Computed values

Calculations on FeCoPt2 in P4/mmm with AM05 yield a magnetic moment of 5.48 μB per formula unit.
With r2SCAN+rVV10, we obtain for MgVO2 in R-3m a total magnetic moment of 0.00 μB per formula unit.
Calculations on Ba7PbCl16 in Fm-3m with r2SCAN+rVV10 yield a magnetic moment of 0.00 μB/formula unit.
With r²SCAN, we obtain for Ca4VCr2O10 in Cm (remark: another spin order may be lower) a total magnetic moment of 5.00 μB per formula unit.
With r²SCAN, we obtain for FeIr2Ni in P4/mmm (remark: not the ground state) a magnetic moment of 4.21 μB/formula unit.
With PBE, we obtain for antiperovskite Mn3GaC (remark: other calculations of this phase find no net moment) a total spin moment per formula unit of 4.00 μB.
Calculations on KFeF6 in R-3 with vdW-DF-cx (remark: another spin order may be lower) yield a total spin moment of 3.00 μB per formula unit.
Calculations on ScAsO3 in R3c with r2SCAN+D4 yield a total spin moment of 0.00 μB/formula unit.
With r²SCAN, we obtain for K3Ca2RhO6 in C2/m a total magnetic moment of 0.00 μB/formula unit.
With r²SCAN, we obtain for RuIr in P4/nmm a total magnetic moment of 0.00 μB per formula unit.
Calculations on V3W4Mo4 in C2/m with r²SCAN yield a net moment per formula unit of 0.00 μB.
Calculations on Cs2CuAs in Cmcm with r²SCAN yield a total magnetic moment of 0.00 μB/formula unit.
Calculations on NiTeS in Pmn2_1 with r²SCAN yield a net magnetic moment of 0.00 μB/formula unit.
Calculations on Li3YBr6 in C2 with r2SCAN+rVV10 yield a net magnetic moment of 0.00 μB per formula unit.
Calculations on KIrBi4 in I4/mcm with r²SCAN yield a magnetic moment of 0.00 μB per formula unit.
With r²SCAN, we obtain for K2PbO3 in Pnma a total magnetic moment per formula unit of 0.00 μB.
Calculations on BiMnO3 in R3 with PBE (remark: not the ground state) yield a total magnetic moment of 0.99 μB/formula unit.
With r²SCAN, we obtain for MgZr3C2N2 in P4/mmm a magnetic moment of 0.00 μB/formula unit.
Calculations on Mg2IrGa in P63/mmc with r²SCAN yield a magnetic moment of 0.00 μB/formula unit.
With r²SCAN, we obtain for Cs2PbGeBr6 in P2_1/m a net moment of 0.00 μB/formula unit.
Calculations on Po3Se4 in P-1 with r2SCAN+rVV10 yield a magnetic moment per formula unit of 0.00 μB.
Calculations on GdIr3Pt2 in Cmmm with r2SCAN+SOC (remark: another spin order may be lower) yield a total spin moment of 6.90 μB/formula unit.
Calculations on NaMgH3 in Pnma with r²SCAN yield a total spin moment of 0.00 μB/formula unit.
Calculations on Mg5SeS4 in C2/m with r²SCAN yield a net moment per formula unit of 0.00 μB.
With r²SCAN, we obtain for Y2ZnGe3 in P6/mmm a magnetic moment per formula unit of 0.00 μB.
Calculations on Cs2F in P-4m2 with r2SCAN+rVV10 yield a total magnetic moment per formula unit of 0.00 μB.
Calculations on CuPS in Pnma with rev-vdW-DF2 yield a magnetic moment per formula unit of 0.00 μB.
Calculations on Ag2CuVO4 in P1 with r2SCAN+rVV10 yield a net magnetic moment of 0.00 μB per formula unit.
Calculations on Tm3Pt4 in R-3 with r²SCAN (remark: 4f moments left out) yield a net moment per formula unit of 0.00 μB.
With r²SCAN, we obtain for VHfTaO6 in P4_2nm (remark: other calculations of this phase find no net moment) a net magnetic moment per f.u. of 2.00 μB.
Calculations on Hf2AlN MAX phase with r²SCAN yield a magnetic moment of 0.00 μB per formula unit.
With r2SCAN+rVV10, we obtain for RbY(SeO3)2 in Pnma a net magnetic moment of 0.00 μB/formula unit.